Computed values

When hexagonal manganese arsenide (10-10)/hexagonal boron nitride (0001) is calculated with r2SCAN+rVV10, the shortest film–substrate distance is 3.38 Å and the interface dipole potential is 0.236 eV. We ran r2SCAN+rVV10 on the (101) surface of beta-SO3 and found that its surface energy γ is 0.13 J/m2. When the (100) surface of V5Ge (Cmmm) (6.2 Å film) is calculated with PBEsol, the density of states N(E) averaged over approximately EF ± 0.2 eV is 1.243 states/eV per atom. When MgHfIrAl (F-43m) is calculated with r2SCAN, the ΔHf is -0.71 eV per atom. We ran r2SCAN+U on a substitutionally disordered alloy of SrVxGe1−xO3 (x = 0.75) (Pm-3m) and found that its ΔHf is -2.85 eV per atom. When GdRbSe2 (R-3m) is calculated with r2SCAN+rVV10, the K/μ is 1.63, the longitudinal sound velocity vL is 3.69 km s⁻¹, the transverse speed of sound is 2.14 km s⁻¹, the mean sound velocity vm is 2.38 km s⁻¹, the Debye temperature is 226 K and the minimum lattice contribution to the thermal conductivity is 0.45 W/(m K). We ran r2SCAN+U on Cr3Mn5O16 (Cm) and found that its hole effective density of states (Nv) at room temperature is 8.4e+19 per cm³, its energy separation to the next valence band of the same spin is 0.33 eV and its separation of the valence-band edges of the two spin channels is 1.08 eV. We ran r2SCAN on Pt2Cu2P (Ccc2) and found that its avg. Bader vol. (Pt) is 17.7 Å3, its avg. Bader vol. (Cu) is 10.9 Å3 and its avg. Bader vol. (P) is 11.9 Å3. When Zn5S3Te2 (C2) (+1.5% uniaxial strain along [010]) is calculated with r2SCAN, the E_strained − E_unstrained is 0.861 meV atom⁻¹ and the uniaxial stress (tension positive) is 0.818 GPa. We ran HSE03 on Sc substituting for U in ReUB3 (P63/mmc) (1 in 12) (remark: doubtful) and found that its density of states N(E) averaged over approximately EF ± 0.4 eV is 0.363 states/eV per atom. We ran GFN1-xTB (tight binding) on Ga4P2AsSb (P3m1) (+1% uniaxial strain along [1-100]) (remark: without LO-TO splitting) and found that its highest optical phonon frequency at Γ is 332 cm^-1. We ran r2SCAN + SOC on Cr3Li3GeO8 (R-3m) and found that its Cr orbital moment for magnetization along [−0.07 −0.14 1] is -0.025 μ_B and its Cr orbital moment for magnetization along [0.50 1 0.02] is -0.022 μ_B. When iridium-193 Mössbauer spectra of Pt6IrRh2 (P-1) is calculated with r2SCAN, the isomer shift at Ir nuclei with respect to a metallic Ir absorber is -0.47 mm/s. We ran r2SCAN+rVV10 on Sr(OH)I·4H2O (P-1) and found that its electron m* at 19° relative to the a axis is 0.36 m_e, its electron effective mass m* along a direction tilted 18° from the reciprocal axis b* is 0.40 m_e and its me* (5° from c*) is 0.52 m_e. We ran r2SCAN+rVV10 on C16H14CdO7 (P-1) and found that its me* (17° from [1−10]) is 3.4 m_e and its electron m* at 18° relative to the a axis is 11 m_e. We ran DD-RSH-CAM on Tb substituting for Rb in RbH2PO3 (P21/c) (site 4e at 0.05 0.02 0.23) (remark: further charges may be stable; 4f levels left out) and found that its ε(+2/0) − Ev is 7.24 eV and its Ec − ε(+2/0) is 3.96 eV. When Co6TiSi6 (P6/mmm) is calculated with MACE-MPA-0 (machine-learned potential), the incompressibility is 196 GPa. When a neutral vacant C site (site 1 of 2) in Ta5HfC6 (C2/m) (36-atom cell) is calculated with HSE06, the density of states N(E) averaged over approximately EF ± 0.4 eV is 0.248 states/eV per atom. We ran r2SCAN on AuAgYLa (Amm2) and found that its elastic tensor component C44 is 0.3 GPa, its elastic tensor component C55 is 28.2 GPa and its elastic tensor component C66 is 35.2 GPa. When C13H15BrF4N2 (Cc) is calculated with r2SCAN+rVV10, the ΔHf is -0.31 eV per atom. When GaPdCuO4 (Imma) is calculated with r2SCAN, the E_hull is 56 meV atom⁻¹, the atomisation energy per atom is 4.28 eV per atom and the crystallographic density Dx is 6.68 g/cm3. We ran r2SCAN+U on V10SrO15 (Cmce) and found that its crystallographic density Dx is 5.00 g/cm3 and its decomposition energy (negative if stable) is -17 meV atom⁻¹. We ran PET-OMat-S (machine-learned potential) on TiCoNiGa (I-4m2) (at 4 GPa) and found that its lowest optical phonon frequency at Γ (imaginary shown as negative) is 155.8 cm^-1. We ran HSE06 on Hf3Zr3PtSb2 (P-62m) (+2% biaxial strain in the (0001) plane) and found that its calculated VBM–CBM gap is 0.00 eV.